Computed values

With r2SCAN, we obtain for a (201)-oriented HfRhSi surface (space group Pnma) a surface energy of 2.38 J/m^2.

With PET-OMat-S (machine-learned potential), we obtain for a (001)-oriented WRu<sub>12</sub> surface (space group Im-3) (thickness t = 10.7 Å) a surface energy of 2.69 J/m^2.

Calculations on a (001)-oriented cerium oxytelluride surface (space group I4/mmm) (outermost layer half a plane of Te, subsurface Ce) with r2SCAN yield a surface energy of 0.68 J/m^2.

Calculations on the (113) surface of CaTiPd6 (space group P4/mmm) with r2SCAN yield a surface energy of 1.49 J/m^2.